{"formula": "Al10As8BiP", "sg": "P-4", "xc": "DFT (PBEsol)", "cell volume [Å³]": 468.1, "number of formula units Z": 1, "volume per atom [Å³]": 23.41}
{"formula": "NaZrReH6", "sg": "P6_3mc", "xc": "DFT (r2SCAN)", "unit-cell volume [Å³]": 154.6, "number of atoms in the cell": 18}
{"formula": "Zn3Sb2O6", "sg": "P2_1/c", "xc": "SevenNet-0+D3(BJ) (machine-learned potential)", "conventional cell volume [Å³]": 684.9, "number of atoms in the cell": 44}
{"formula": "Li2BePCl", "sg": "P4/nmm", "xc": "DFT (r2SCAN)", "cell volume V [Å³]": 146.1, "number of atoms in the cell": 10}